Computed values

formula, space group, system, functional, remark, result
Sr₂CeO₄ (distrontium cerate), Pbam, positive charge carriers (holes), HSE06 + spin-orbit coupling, -, thermopower at 600 K for a doping level of 1e+18 cm⁻³ 766 μV K⁻¹; thermopower at 600 K for a doping level of 1e+19 cm⁻³ 568 μV K⁻¹; thermopower at 600 K for a doping level of 1e+20 cm⁻³ 371 μV K⁻¹; thermopower at 600 K for a doping level of 1e+21 cm⁻³ 184 μV K⁻¹
MoNNa₃O₃, Pmn2₁, mobile electrons, HSE06 + spin-orbit coupling, -, thermopower at 600 K for a doping level of 1e+18 cm⁻³ -672 μV K⁻¹; thermopower at 600 K for a doping level of 1e+19 cm⁻³ -475 μV K⁻¹; thermopower at 600 K for a doping level of 1e+20 cm⁻³ -287 μV K⁻¹; thermopower at 600 K for a doping level of 1e+21 cm⁻³ -142 μV K⁻¹
laitakarite (Bi4Se3), R-3m, holes, HSE06 + spin-orbit coupling, -, thermopower at 600 K for a doping level of 1e+18 cm⁻³ -70 μV K⁻¹; thermopower at 600 K for a doping level of 1e+19 cm⁻³ -69 μV K⁻¹; thermopower at 600 K for a doping level of 1e+20 cm⁻³ -46 μV K⁻¹; thermopower at 600 K for a doping level of 1e+21 cm⁻³ 32 μV K⁻¹
KH₄C₂PO₆, P2₁, mobile electrons, r2SCAN + spin-orbit coupling, "The electrons are so heavy that they may hop rather than move in bands, which the calculation assumes", thermopower at 600 K for a doping level of 1e+18 cm⁻³ -798 μV K⁻¹; thermopower at 600 K for a doping level of 1e+19 cm⁻³ -599 μV K⁻¹; thermopower at 600 K for a doping level of 1e+20 cm⁻³ -400 μV K⁻¹; thermopower at 600 K for a doping level of 1e+21 cm⁻³ -198 μV K⁻¹
AuLa₃O₆, P2/m, positive charge carriers (holes), HSE06 + spin-orbit coupling, -, thermopower at 600 K for a doping level of 1e+18 cm⁻³ 745 μV K⁻¹; thermopower at 600 K for a doping level of 1e+19 cm⁻³ 546 μV K⁻¹; thermopower at 600 K for a doping level of 1e+20 cm⁻³ 349 μV K⁻¹; thermopower at 600 K for a doping level of 1e+21 cm⁻³ 156 μV K⁻¹
orthorhombic antiperovskite Ca₃GeO, Pnma, positive charge carriers (holes), HSE06 + spin-orbit coupling, -, thermopower at 600 K for a doping level of 1e+18 cm⁻³ 474 μV K⁻¹; thermopower at 600 K for a doping level of 1e+19 cm⁻³ 286 μV K⁻¹; thermopower at 600 K for a doping level of 1e+20 cm⁻³ 137 μV K⁻¹; thermopower at 600 K for a doping level of 1e+21 cm⁻³ 51 μV K⁻¹
Bi₄Hf₂Ni₄Zr, I4̄2m, mobile electrons, r2SCAN + spin-orbit coupling, "The undoped crystal's own electrons and holes change the coefficient by 10 μV/K or more up to 10¹⁸ per cm³ at 600 K and up to 10¹⁹ at 900 K, and the second set's often at heavier doping and lower temperature too. Those values hang on the gap, and on giving electrons and holes the same relaxation time. HSE06 gives these bands a gap of 0.63 eV", thermopower at 600 K for a doping level of 1e+18 cm⁻³ -467 μV K⁻¹; thermopower at 600 K for a doping level of 1e+19 cm⁻³ -455 μV K⁻¹; thermopower at 600 K for a doping level of 1e+20 cm⁻³ -267 μV K⁻¹; thermopower at 600 K for a doping level of 1e+21 cm⁻³ -112 μV K⁻¹
AgCuTe₃Ti, C2/m, mobile electrons, r2SCAN + spin-orbit coupling, "The undoped crystal's own electrons and holes change the coefficient by 10 μV/K or more up to 10¹⁹ per cm³ at 300 K, up to 10²⁰ at 600 K and up to 10²¹ at 900 K, and the second set's often at heavier doping and lower temperature too. Those values, of which some even have their sign reversed, hang on the gap, and on giving electrons and holes the same relaxation time. r2SCAN usually makes a gap too narrow. HSE06 gives these bands a gap of 0.46 eV", thermopower at 600 K for a doping level of 1e+18 cm⁻³ 39 μV K⁻¹; thermopower at 600 K for a doping level of 1e+19 cm⁻³ 23 μV K⁻¹; thermopower at 600 K for a doping level of 1e+20 cm⁻³ -104 μV K⁻¹; thermopower at 600 K for a doping level of 1e+21 cm⁻³ -59 μV K⁻¹
rock-salt zinc oxide, Fm3̄m, positive charge carriers (holes), r2SCAN + spin-orbit coupling, -, thermopower at 600 K for a doping level of 1e+18 cm⁻³ 865 μV K⁻¹; thermopower at 600 K for a doping level of 1e+19 cm⁻³ 667 μV K⁻¹; thermopower at 600 K for a doping level of 1e+20 cm⁻³ 468 μV K⁻¹; thermopower at 600 K for a doping level of 1e+21 cm⁻³ 272 μV K⁻¹
AuSb2S2, P21/m, holes, HSE06 + spin-orbit coupling, -, thermopower at 600 K for a doping level of 1e+18 cm⁻³ 3 μV K⁻¹; thermopower at 600 K for a doping level of 1e+19 cm⁻³ 3 μV K⁻¹; thermopower at 600 K for a doping level of 1e+20 cm⁻³ 3 μV K⁻¹; thermopower at 600 K for a doping level of 1e+21 cm⁻³ 5 μV K⁻¹
HgZnSeS, R3m, holes, HSE06 + spin-orbit coupling, -, thermopower at 600 K for a doping level of 1e+18 cm⁻³ 621 μV K⁻¹; thermopower at 600 K for a doping level of 1e+19 cm⁻³ 424 μV K⁻¹; thermopower at 600 K for a doping level of 1e+20 cm⁻³ 238 μV K⁻¹; thermopower at 600 K for a doping level of 1e+21 cm⁻³ 100 μV K⁻¹
chalcopyrite-ordered In₀.₅Ga₀.₅As, -, mobile electrons, HSE06 + spin-orbit coupling, -, thermopower at 600 K for a doping level of 1e+18 cm⁻³ -211 μV K⁻¹; thermopower at 600 K for a doping level of 1e+19 cm⁻³ -77 μV K⁻¹
6H-ZnSe, P63mc, electrons, HSE06 + spin-orbit coupling, -, thermopower at 600 K for a doping level of 1e+18 cm⁻³ -328 μV K⁻¹; thermopower at 600 K for a doping level of 1e+19 cm⁻³ -150 μV K⁻¹; thermopower at 600 K for a doping level of 1e+20 cm⁻³ -41 μV K⁻¹
BiInSe₂, C2/m, positive charge carriers (holes), r2SCAN + spin-orbit coupling, "The undoped crystal's own electrons and holes change the coefficient by 10 μV/K or more up to 10²⁰ per cm³ at 300 K, up to 10²⁰ at 600 K and up to 10²⁰ at 900 K, and the second set's often at heavier doping and lower temperature too. Those values hang on the overlap, and on giving electrons and holes the same relaxation time. r2SCAN can close a real gap. HSE06 gives these bands no gap", thermopower at 600 K for a doping level of 1e+18 cm⁻³ 28 μV K⁻¹; thermopower at 600 K for a doping level of 1e+19 cm⁻³ 29 μV K⁻¹; thermopower at 600 K for a doping level of 1e+20 cm⁻³ 38 μV K⁻¹; thermopower at 600 K for a doping level of 1e+21 cm⁻³ 12 μV K⁻¹
Au₂BaS₄Sn, I222, positive charge carriers (holes), HSE06 + spin-orbit coupling, -, thermopower at 600 K for a doping level of 1e+18 cm⁻³ 518 μV K⁻¹; thermopower at 600 K for a doping level of 1e+19 cm⁻³ 321 μV K⁻¹; thermopower at 600 K for a doping level of 1e+20 cm⁻³ 140 μV K⁻¹; thermopower at 600 K for a doping level of 1e+21 cm⁻³ 34 μV K⁻¹
CaBe2P2, P-3m1, holes, r2SCAN + spin-orbit coupling, "The undoped crystal's own electrons and holes change the coefficient by 10 μV/K or more up to 10¹⁸ per cm³ at 900 K, and the second set's often at heavier doping and lower temperature too. Those values hang on the gap, and on giving electrons and holes the same relaxation time. r2SCAN usually makes a gap too narrow. HSE06 gives these bands a gap of 1.36 eV", thermopower at 600 K for a doping level of 1e+18 cm⁻³ 535 μV K⁻¹; thermopower at 600 K for a doping level of 1e+19 cm⁻³ 340 μV K⁻¹; thermopower at 600 K for a doping level of 1e+20 cm⁻³ 160 μV K⁻¹; thermopower at 600 K for a doping level of 1e+21 cm⁻³ 53 μV K⁻¹
BaSrCaWO6, P-1, holes, HSE06 + spin-orbit coupling, "The holes are so heavy that they may hop rather than move in bands, which the calculation assumes", thermopower at 600 K for a doping level of 1e+18 cm⁻³ 857 μV K⁻¹; thermopower at 600 K for a doping level of 1e+19 cm⁻³ 659 μV K⁻¹; thermopower at 600 K for a doping level of 1e+20 cm⁻³ 460 μV K⁻¹; thermopower at 600 K for a doping level of 1e+21 cm⁻³ 262 μV K⁻¹
ScVO₄ (scandium vanadate), Cmcm, mobile electrons, HSE06 + spin-orbit coupling, -, thermopower at 600 K for a doping level of 1e+18 cm⁻³ -621 μV K⁻¹; thermopower at 600 K for a doping level of 1e+19 cm⁻³ -424 μV K⁻¹; thermopower at 600 K for a doping level of 1e+20 cm⁻³ -235 μV K⁻¹; thermopower at 600 K for a doping level of 1e+21 cm⁻³ -100 μV K⁻¹
LaNb₃O₉, P2₁/m, mobile electrons, HSE06 + spin-orbit coupling, -, thermopower at 600 K for a doping level of 1e+18 cm⁻³ -694 μV K⁻¹; thermopower at 600 K for a doping level of 1e+19 cm⁻³ -496 μV K⁻¹; thermopower at 600 K for a doping level of 1e+20 cm⁻³ -302 μV K⁻¹; thermopower at 600 K for a doping level of 1e+21 cm⁻³ -131 μV K⁻¹
BLaS₃, Pna2₁, positive charge carriers (holes), HSE06 + spin-orbit coupling, -, thermopower at 600 K for a doping level of 1e+18 cm⁻³ 788 μV K⁻¹; thermopower at 600 K for a doping level of 1e+19 cm⁻³ 590 μV K⁻¹; thermopower at 600 K for a doping level of 1e+20 cm⁻³ 392 μV K⁻¹; thermopower at 600 K for a doping level of 1e+21 cm⁻³ 195 μV K⁻¹
BeCd₂O₃, Cmc2₁, positive charge carriers (holes), r2SCAN + spin-orbit coupling, "The undoped crystal's own electrons and holes change the coefficient by 10 μV/K or more up to 10¹⁸ per cm³ at 900 K, and the second set's often at heavier doping and lower temperature too. Those values hang on the gap, and on giving electrons and holes the same relaxation time. r2SCAN usually makes a gap too narrow. HSE06 gives these bands a gap of 2.15 eV", thermopower at 600 K for a doping level of 1e+18 cm⁻³ 762 μV K⁻¹; thermopower at 600 K for a doping level of 1e+19 cm⁻³ 564 μV K⁻¹; thermopower at 600 K for a doping level of 1e+20 cm⁻³ 366 μV K⁻¹; thermopower at 600 K for a doping level of 1e+21 cm⁻³ 174 μV K⁻¹
beta-zinc diphosphide, P2₁/c, mobile electrons, r2SCAN + spin-orbit coupling, "The undoped crystal's own electrons and holes change the coefficient by 10 μV/K or more up to 10¹⁸ per cm³ at 900 K, and the second set's often at heavier doping and lower temperature too. Those values hang on the gap, and on giving electrons and holes the same relaxation time. r2SCAN usually makes a gap too narrow. HSE06 gives these bands a gap of 1.45 eV", thermopower at 600 K for a doping level of 1e+18 cm⁻³ -612 μV K⁻¹; thermopower at 600 K for a doping level of 1e+19 cm⁻³ -417 μV K⁻¹; thermopower at 600 K for a doping level of 1e+20 cm⁻³ -238 μV K⁻¹; thermopower at 600 K for a doping level of 1e+21 cm⁻³ -81 μV K⁻¹
LiLa2VO6, P-1, electrons, r2SCAN + spin-orbit coupling, "The electrons are so heavy that they may hop rather than move in bands, which the calculation assumes", thermopower at 600 K for a doping level of 1e+18 cm⁻³ -824 μV K⁻¹; thermopower at 600 K for a doping level of 1e+19 cm⁻³ -626 μV K⁻¹; thermopower at 600 K for a doping level of 1e+20 cm⁻³ -427 μV K⁻¹; thermopower at 600 K for a doping level of 1e+21 cm⁻³ -227 μV K⁻¹
AgAsGa₂Se₂, I4̄m2, positive charge carriers (holes), r2SCAN + spin-orbit coupling, "The undoped crystal's own electrons and holes change the coefficient by 10 μV/K or more up to 10¹⁹ per cm³ at 600 K and up to 10¹⁹ at 900 K, and the second set's often at heavier doping and lower temperature too. Those values, of which some even have their sign reversed, hang on the gap, and on giving electrons and holes the same relaxation time. r2SCAN usually makes a gap too narrow. HSE06 gives these bands a gap of 0.84 eV", thermopower at 600 K for a doping level of 1e+18 cm⁻³ 84 μV K⁻¹; thermopower at 600 K for a doping level of 1e+19 cm⁻³ 421 μV K⁻¹; thermopower at 600 K for a doping level of 1e+20 cm⁻³ 252 μV K⁻¹; thermopower at 600 K for a doping level of 1e+21 cm⁻³ 115 μV K⁻¹
CsGaS2-mC16, C2/c, holes, r2SCAN + spin-orbit coupling, -, thermopower at 600 K for a doping level of 1e+18 cm⁻³ 754 μV K⁻¹; thermopower at 600 K for a doping level of 1e+19 cm⁻³ 556 μV K⁻¹; thermopower at 600 K for a doping level of 1e+20 cm⁻³ 358 μV K⁻¹; thermopower at 600 K for a doping level of 1e+21 cm⁻³ 172 μV K⁻¹
IrSiTe, P2₁/c, positive charge carriers (holes), r2SCAN + spin-orbit coupling, "The undoped crystal's own electrons and holes change the coefficient by 10 μV/K or more up to 10¹⁸ per cm³ at 900 K, and the second set's often at heavier doping and lower temperature too. Those values hang on the gap, and on giving electrons and holes the same relaxation time. r2SCAN usually makes a gap too narrow. HSE06 gives these bands a gap of 1.51 eV", thermopower at 600 K for a doping level of 1e+18 cm⁻³ 666 μV K⁻¹; thermopower at 600 K for a doping level of 1e+19 cm⁻³ 469 μV K⁻¹; thermopower at 600 K for a doping level of 1e+20 cm⁻³ 281 μV K⁻¹; thermopower at 600 K for a doping level of 1e+21 cm⁻³ 122 μV K⁻¹
Cu₆S₈TaV, P4̄m2, positive charge carriers (holes), r2SCAN + spin-orbit coupling, "The undoped crystal's own electrons and holes change the coefficient by 10 μV/K or more up to 10¹⁸ per cm³ at 900 K, and the second set's often at heavier doping and lower temperature too. Those values hang on the gap, and on giving electrons and holes the same relaxation time. r2SCAN usually makes a gap too narrow. HSE06 gives these bands a gap of 2.14 eV", thermopower at 600 K for a doping level of 1e+18 cm⁻³ 691 μV K⁻¹; thermopower at 600 K for a doping level of 1e+19 cm⁻³ 493 μV K⁻¹; thermopower at 600 K for a doping level of 1e+20 cm⁻³ 300 μV K⁻¹; thermopower at 600 K for a doping level of 1e+21 cm⁻³ 124 μV K⁻¹
Sb₈Te₉, R3̄m, positive charge carriers (holes), HSE06 + spin-orbit coupling, -, thermopower at 600 K for a doping level of 1e+19 cm⁻³ 27 μV K⁻¹; thermopower at 600 K for a doping level of 1e+20 cm⁻³ 86 μV K⁻¹; thermopower at 600 K for a doping level of 1e+21 cm⁻³ 53 μV K⁻¹
As₂CuO₇Sc, C2, mobile electrons, r2SCAN + spin-orbit coupling, "The undoped crystal's own electrons and holes change the coefficient by 10 μV/K or more up to 10¹⁸ per cm³ at 600 K and up to 10¹⁹ at 900 K, and the second set's often at heavier doping and lower temperature too. Those values hang on the gap, and on giving electrons and holes the same relaxation time. r2SCAN usually makes a gap too narrow. HSE06 gives these bands a gap of 2.11 eV", thermopower at 600 K for a doping level of 1e+18 cm⁻³ -418 μV K⁻¹; thermopower at 600 K for a doping level of 1e+19 cm⁻³ -292 μV K⁻¹; thermopower at 600 K for a doping level of 1e+20 cm⁻³ -121 μV K⁻¹
minyulite (KAl₂(PO₄)₂F·4H₂O), -, positive charge carriers (holes), HSE06 + spin-orbit coupling, "The holes are so heavy that they may hop rather than move in bands, which the calculation assumes", thermopower at 600 K for a doping level of 1e+18 cm⁻³ 835 μV K⁻¹; thermopower at 600 K for a doping level of 1e+19 cm⁻³ 637 μV K⁻¹; thermopower at 600 K for a doping level of 1e+20 cm⁻³ 438 μV K⁻¹; thermopower at 600 K for a doping level of 1e+21 cm⁻³ 236 μV K⁻¹
ordered Mg₀.₅Hg₀.₅S, R3m, mobile electrons, r2SCAN + spin-orbit coupling, -, thermopower at 600 K for a doping level of 1e+18 cm⁻³ -346 μV K⁻¹; thermopower at 600 K for a doping level of 1e+19 cm⁻³ -165 μV K⁻¹; thermopower at 600 K for a doping level of 1e+20 cm⁻³ -53 μV K⁻¹
Ba₂Se₂Te, I4/mmm, positive charge carriers (holes), r2SCAN + spin-orbit coupling, -, thermopower at 600 K for a doping level of 1e+18 cm⁻³ 688 μV K⁻¹; thermopower at 600 K for a doping level of 1e+19 cm⁻³ 491 μV K⁻¹; thermopower at 600 K for a doping level of 1e+20 cm⁻³ 299 μV K⁻¹; thermopower at 600 K for a doping level of 1e+21 cm⁻³ 116 μV K⁻¹